Within r2SCAN, Ti<sub>2</sub>NiRh<sub>2</sub>CuAl<sub>2</sub> (P-4m2, no. 115) is found to have a compression modulus of 185 GPa. Sc₂SSeTe (P2₁/m) was studied in r2SCAN+D3(BJ), where its electron effective mass equals 0.73 m_0. BaY<sub>2</sub>Zn<sub>3</sub> (P4/mmm, no. 123) was studied in r2SCAN, where its product of resistivity and electron mean free path along the least favourable axis equals 27.6 ×10⁻¹⁶ Ω m². Within r2SCAN with HSE06's shift, melt-quenched amorphous Al<sub>0.85</sub>W<sub>0.15</sub>O<sub>x</sub> (remark: a learned potential made the glass) is found to have a calculated band gap energy by the Tauc method of 4.269 eV and a n(633 nm) of 1.754.